Simulation summary

Calculations on FeSb2O4 (space group P42/mbc) with the RPA on the spins' coupling (on r2SCAN+U's orbitals) yield a RPA ferromagnetic stabilization energy of -17 meV per magnetic atom.